First-principles data

## cubic ZrPtSn [F-43m, no. 216], uniaxial [001] strain of -3%
r2SCAN results
lowest zone-center optical phonon frequency (negative if imaginary): 166.8 1/cm

## monoclinic KAgMgS2 [P2/c, no. 13]
PBEsol results
lowest zone-center optical phonon frequency (negative if imaginary): 44.14 1/cm
ε∞ (isotropic average): 4.543
polarization-averaged long-wavelength refractive index: 2.131

## tetragonal LaCuAlSi2 [I-4m2, no. 119]
PBEsol results
lowest zone-center optical phonon frequency (negative if imaginary): 87.19 1/cm
phonon-limited basal-plane resistivity at 300 K: 30.18 μΩ cm
c-axis resistivity due to electron-phonon scattering at 300 K: 12.82 μΩ cm
electron-phonon coupling constant λ: 0.417
electronic MFP λe (T = 300 K): 7.012 nm

## hexagonal magnesium boron nitride, +3% [1-100] uniaxial strain, lateral dimensions fixed
r2SCAN results
lowest zone-center optical phonon frequency (negative if imaginary): 54.35 1/cm
ε∞ (isotropic average): 3.855
polarization-averaged long-wavelength refractive index: 1.964

## tetragonal TiPt3 [I4/mmm, no. 139]
HSE12s results
lowest zone-center optical phonon frequency (negative if imaginary): 104.2 1/cm

## hexagonal ScZrCu4Ga2 [P-6m2, no. 187]
MACE-MPA-0 (machine-learned potential) results
lowest zone-center optical phonon frequency (negative if imaginary): 86.95 1/cm

## tetragonal Hg3SSe2 [I-4m2, no. 119]
Stillinger-Weber (force field) results
lowest zone-center optical phonon frequency (negative if imaginary): 54.65 1/cm

## Ta2VMo3 [P4/mmm]
PBEsol results
lowest zone-center optical phonon frequency (negative if imaginary): 66.84 1/cm
phonon-limited basal-plane resistivity at 300 K: 5.022 μΩ cm
c-axis resistivity due to electron-phonon scattering at 300 K: 6.015 μΩ cm
electron-phonon coupling constant λ: 0.293
electronic MFP λe (T = 300 K): 13.39 nm

## tetragonal SrAuCuGe2 [I-4m2, no. 119], (001) plane strained biaxially by +2.25%
HSE06 results
lowest zone-center optical phonon frequency (negative if imaginary): 31.94 1/cm

## LaZrNi2Ge2 [P-3m1]
MACE-MPA-0 (machine-learned potential) results
lowest zone-center optical phonon frequency (negative if imaginary): 79.37 1/cm

## tetragonal Ir4CuAl5 [P4/mmm, no. 123]
PBEsol results
lowest zone-center optical phonon frequency (negative if imaginary): 63.56 1/cm

## tetragonal V2MnIr9 [P4/mmm, no. 123]
SevenNet-0 (machine-learned potential) results
remark: not the ground state
lowest zone-center optical phonon frequency (negative if imaginary): 56.13 1/cm